Computed values

Calculations on AlCW2 (P63/mmc) with DFT (PBEsol) yield a unit cell volume (8 atoms) of 104.5 Å³. With r2SCAN+U, we obtain for Bi2Co2O7 (Fd-3m) a unit cell volume of 985.6 Å³ and a number of formula units Z of 8. Calculations on RhAl3 (P-6m2) with DFT (PBEsol) yield a unit cell volume of 60.54 Å³ and a number of formula units Z of 1. Calculations on AuIn5Pd3Sn3 (Cm) with SevenNet-0 (machine-learned potential) yield a unit cell volume of 561.5 Å³ and a number of atoms in the cell of 24. With r2SCAN meta-GGA, we obtain for CuGaIrNi (Pmmm) a unit cell volume (Z = 1) of 49.92 Å³. Calculations on PdO2 (P42/mnm) with DFT (PBE) yield a unit cell volume of 66.54 Å³, a number of formula units Z of 2 and a volume per atom of 11.09 Å³. With r2SCAN meta-GGA, we obtain for B2MoW (I41md) a unit cell volume (16 atoms) of 165.0 Å³. Calculations on Ga2InO6Sc (Cm) with MACE-MPA-0 (machine-learned potential) (remark: doubtful: it relaxed to a cell whose proportions differ from the given one's by over 8%) yield a unit cell volume of 248.4 Å³, a number of atoms in the cell of 20 and a volume per atom of 12.42 Å³. With DFT-LDA, we obtain for FeSc2 (I4/mcm) a unit cell volume of 204.7 Å³, a number of atoms in the cell of 12 and a volume per atom of 17.06 Å³. With r2SCAN meta-GGA, we obtain for K3N3W (Cmcm) a unit cell volume (Z = 4) of 556.1 Å³. With r2SCAN+rVV10, we obtain for K2PuTbTe4 (P2/m) a unit cell volume of 286.5 Å³ and a number of formula units Z of 1. Calculations on FeRuSb (F-43m) with DFT (PBE) yield a unit cell volume (Z = 4) of 219.5 Å³. With MACE-MPA-0 (machine-learned potential), we obtain for Cu2MnSe4Y (I-42m) a unit cell volume of 396.8 Å³ and a number of formula units Z of 2. With r2SCAN+U, we obtain for Ba2DyO6U (I4/m) a unit cell volume (20 atoms) of 329.6 Å³. Calculations on Pd2ScY (Fm-3m) with r2SCAN meta-GGA yield a unit cell volume of 314.9 Å³, a number of formula units Z of 4 and a volume per atom of 19.68 Å³. Calculations on CoIrY4 (C2/c) with r2SCAN meta-GGA yield a unit cell volume (Z = 4) of 597.4 Å³. With r2SCAN meta-GGA, we obtain for HfN2Ti (R-3m) a unit cell volume (hexagonal axes) of 127.2 Å³ and a number of atoms in the cell of 12. With HSEsol, we obtain for smithsonite (CO3Zn) a unit cell volume (hexagonal axes) of 274.2 Å³, a number of atoms in the cell of 30 and a volume per atom of 9.140 Å³. Calculations on Cd5MgS6 (C222) with PET-OMAD-S (machine-learned potential) yield a unit cell volume (24 atoms) of 584.4 Å³ and a volume per atom of 24.35 Å³. With DFT (PBE), we obtain for GeSi2Sn (P3m1) a unit cell volume of 99.70 Å³, a number of formula units Z of 1 and a volume per atom of 24.92 Å³. With DFT (PBE), we obtain for rock-salt HfN (Fm-3m) a unit cell volume of 93.24 Å³ and a number of formula units Z of 4. Calculations on Cr3Pd2 (Fmmm) with HSE06 hybrid DFT yield a unit cell volume of 253.7 Å³, a number of formula units Z of 4 and a volume per atom of 12.69 Å³. Calculations on LuAgZnP2 (P3m1) with DFT-LDA yield a unit cell volume of 87.78 Å³ and a number of atoms in the cell of 5. Calculations on TiV4Mo (Cmmm) with r2SCAN meta-GGA yield a unit cell volume (12 atoms) of 170.3 Å³. With PET-OMAD-S (machine-learned potential), we obtain for BiLiO6Ti2 (R3) a unit cell volume (hexagonal axes, 30 atoms) of 339.0 Å³ and a volume per atom of 11.30 Å³. With DFT-LDA, we obtain for Au3In (P4/mmm) a unit cell volume (Z = 1) of 71.16 Å³. With SevenNet-0 (machine-learned potential), we obtain for AsIn4PSb2 (R3m) a unit cell volume (hexagonal axes) of 772.9 Å³, a number of formula units Z of 3 and a volume per atom of 32.20 Å³. With DFT-LDA, we obtain for AsF6K2Tl (R3) a unit cell volume (hexagonal axes) of 518.8 Å³ and a number of formula units Z of 3. Calculations on CoFe2Si (Fm-3m) with DFT (PBEsol) yield a unit cell volume of 167.8 Å³ and a number of atoms in the cell of 16. Calculations on Nb4S3Se5 (Cm) with PBE+D3(BJ) yield a unit cell volume of 489.0 Å³, a number of formula units Z of 2 and a volume per atom of 20.38 Å³. Calculations on MnPt2Se6 (P-31m) with r2SCAN+rVV10 yield a unit cell volume (9 atoms) of 190.1 Å³. Calculations on C3OV4 (Cmmm) with HSE06 hybrid DFT yield a unit cell volume of 141.3 Å³, a number of formula units Z of 2 and a volume per atom of 8.828 Å³.